Computed values

Cu2LiO2 (space group Pnma) was studied in a learned potential, on slabs that it relaxed and DFT didn't, where its area-weighted surface energy of the Wulff shape (MLIP-relaxed slabs, no DFT relaxation) equals 0.686 J m-2, its surface area share of the dominant form in the equilibrium morphology (slabs relaxed by ML potential, not DFT) equals 53 %, its equilibrium crystal shape (ECS) flatness (slabs relaxed by ML potential, not DFT) equals 1.79, its elongation of the Wulff construction from slabs optimized with a machine learning interatomic potential but not with DFT equals 1 and its equilibrium morphology sphericity (slabs optimised by ML potential, not by DFT) equals 0.77.